{"compound": "TiPr2O5", "space_group": "Pnma", "method": "BSE on r2SCAN", "linear dichroism of the O K edge [Mb]": 3.20, "depth of the O K edge's first peak under the conduction band by the Bethe-Salpeter equation [eV]": 1.7}